Within DFT-r2SCAN, ScMgNO (Pbcm, no. 57) is found to have a density of 3.341 g/cm³, a mean distance to the nearest neighbour of 2.052 Å, a lattice constant a of 7.314 Å, a lattice constant b of 6.132 Å, a lattice constant c of 4.400 Å and a mean distance from the Sc site to its 5 nearest neighbours of 2.156 Å.
Within DFT-r2SCAN, In2Co3Ge2 (C2/m, no. 12) is found to have a resistivity times mean free path along worst axis of 35.0 ×10⁻¹⁶ Ω m².